Within r2SCAN meta-GGA, IrMnTe (space group F-43m, no. 216) is found to have a volume of the conventional unit cell of 233.5 Å³ and a number of atoms in the cell of 12. LaCaPTe (space group R3m, no. 160) was studied in r2SCAN meta-GGA, where its cell volume (hexagonal axes, Z = 3) equals 361.8 Å³.